Q: What does DFT-PBEsol give for Al₄AsN₂P [I-42m]?
A: The softest optical mode frequency at q = 0 (negative if unstable) is 162.3 cm⁻¹.

Task: estimate the DFT-r2SCAN result for V6WRu [Amm2].
Answer: electron occupation of the 3d subshell per vanadium atom 3.9, band center ε_3d − E_F of occupied V states -1.56 eV, electron occupation of the 5d subshell per tungsten atom 5.2, band center ε_5d − E_F of occupied W states -2.30 eV, electron occupation of the 4d subshell per ruthenium atom 7.3 and band center ε_4d − E_F of occupied Ru states -3.07 eV

Q: What does r2SCAN+rVV10 give for melt-quenched amorphous In₂O₃-SiO₂-ZnO (molar ratio 78.6:10.7:10.7) (remark: a learned potential made the glass)?
A: The ρ is 6.580 g/cc, the modulus of elasticity is 115 GPa, the avg. CN of cations is 5.44, the average bond length is 2.129 Å and the energy of formation ΔE_f is -1.86 eV atom⁻¹.

Q: What does DFT-r2SCAN give for Ga₂Pd₄Y₃ [C2/m]?
A: The single-crystal elastic constant C44 is 18.3 GPa, the single-crystal elastic constant C55 is 33.0 GPa, the single-crystal elastic constant C66 is 26.6 GPa, the single-crystal elastic constant C15 is -11.9 GPa, the single-crystal elastic constant C25 is -23.4 GPa and the single-crystal elastic constant C35 is -7.4 GPa.